Calculated properties

## Y3Pt3InSb2 (space group Imm2), (132) surface
r2SCAN meta-GGA results
specific surface energy: 1.15 J/m²

## (11-20) AlCrF<sub>6</sub> surface (space group R-3), film 12.4 angstroms in thickness
HSE06 hybrid DFT results
specific surface energy: 0.94 J/m²

## (0001) ordered Sn<sub>0.5</sub>Ge<sub>0.5</sub>Te surface (space group R-3m), terminated by half a plane of Sn over Te
r²SCAN+rVV10 results
specific surface energy: 0.41 J/m²

## (001) AuCsSe<sub>2</sub>S surface (space group C2/c), film 3.5 angstroms in thickness
MS0 results
remark: doubtful: it includes the strain energy of another functional's geometry
specific surface energy: 0.10 J/m²

## (101) GaIr<sub>2</sub>Y<sub>2</sub> surface (space group Immm)
r2SCAN meta-GGA results
specific surface energy: 1.45 J/m²

## (110) MoNa<sub>2</sub>Te<sub>4</sub>O<sub>12</sub> surface (space group C2/c), alternative termination
r2SCAN meta-GGA results
specific surface energy: 0.33 J/m²

## orthorhombic ErMoB₄ (211) surface (space group Pbam), outermost layer Mo₂B₇, subsurface Er₂B
r2SCAN meta-GGA results
specific surface energy: 2.54 J/m²

## HfCuSi2 (space group P4/nmm), (111) surface, another cut
r2SCAN meta-GGA results
specific surface energy: 1.97 J/m²